Simulation summary

CoCu<sub>2</sub>GeAs<sub>3</sub> (Pc) / r²SCAN+rVV10 / conventional cell volume (14 atoms): 213.5 Å³
(CNCl)<sub>4</sub>(CCl<sub>4</sub>) (P-4) / r²SCAN+rVV10 / volume of the conventional unit cell: 374.0 Å³ / number of atoms in the cell: 17
TiCo<sub>3</sub>N (Pm-3m) / GGA-PBEsol / volume of the unit cell: 51.63 Å³ / number of atoms in the cell: 5 / volume per atom: 10.33 Å³
CaH<sub>2</sub>CdO<sub>2</sub>Cl<sub>2</sub> (P3m1) / r²SCAN+D4 / unit cell volume: 121.7 Å³ / number of formula units Z: 1 / volume per atom: 15.21 Å³
VHI (P63/mmc) / GGA-PBE / volume of the unit cell: 142.7 Å³ / number of formula units Z: 2
LaZn<sub>2</sub> (Imma) / r²SCAN / unit-cell volume: 265.4 Å³ / number of formula units Z: 4
TlGaAl<sub>2</sub> (P2/m) / GGA-PBEsol / unit cell volume: 79.96 Å³ / number of atoms in the cell: 4
monoclinic FeAsO<sub>4</sub> / SevenNet-l3i5 (machine-learned potential) (remark: not the ground state) / cell volume V: 316.2 Å³ / number of atoms in the cell: 24